ZnCd₄Se₅ (space group R3m, #160), iron dopant on a zinc site; r2SCAN+rVV10 with HSE06 band edges; zero phonon line (electron capture at charge +1): 0.95 eV; relaxation energy (electron capture at charge +1): 0.24 eV; mean phonon energy (electron capture at charge +1): 22 meV; lower bound on the Huang Rhys factor (electron capture at charge +1): 10.7; classical barrier to nonradiative capture (electron capture at charge +1): 0.53 eV; emission peak if radiative (electron capture at charge +1): 0.71 eV
Sn₂Zn₄Cd₅Mg (space group I4/mmm, #139); r2SCAN+rVV10; density of states within about 0.4 eV of the Fermi level: 0.317 states/eV per atom